GaAl3As2Sb2 (space group P3m1) by HSE03 → computed smallest direct gap 0.259 eV
CoCrTe<sub>2</sub> (space group P2<sub>1</sub>/c) by r2SCAN+rVV10 → average net Bader charge per Co atom 0.17 e, average net Bader charge per Cr atom 0.90 e, average net Bader charge per Te atom -0.53 e
TaNb<sub>3</sub>In (space group C2/m) by DFT-r2SCAN → ε′(633 nm) -1.4, imaginary dielectric function ε<sub>2</sub>(633 nm) 28
SrCa3Hf4Sb8 (space group R-3m), at 4 GPa by PET-MAD-S 1.6 (machine-learned potential) → cell volume per atom 27 Å³ per atom
Cs<sub>2</sub>PbTe<sub>2</sub> (space group Ibam), (001) in-plane biaxial strain of -1.2% by DFT-HSE06 → computed smallest direct gap 2.125 eV, E<sub>strained</sub> − E<sub>unstrained</sub> 1.217 meV atom⁻¹, average in-plane stress (tensile positive) -0.315 GPa
HoRh<sub>3</sub>B<sub>2</sub> (space group P6/mmm) by DFT-r2SCAN → 5d orbital population per Ho atom (occupied states) 2.0, centre of gravity of the occupied Ho 5d states with respect to the Fermi energy -2.99 eV, 4d orbital population per Rh atom (occupied states) 8.2, centre of gravity of the occupied Rh 4d states with respect to the Fermi energy -3.35 eV, 2p orbital population per B atom (occupied states) 2.4, centre of gravity of the occupied B 2p states with respect to the Fermi energy -4.38 eV
cubic ZnSe(100) on top of tetragonal SrO<sub>2</sub>(001) by r2SCAN+rVV10 with HSE06 band edges → valence band lineup (ZnSe measured from SrO<sub>2</sub>) 1.41 eV, conduction band lineup (ZnSe measured from SrO<sub>2</sub>) -0.954 eV
Cs<sub>2</sub>AuBr (space group R-3m) by DFT-PBEsol → static k value 6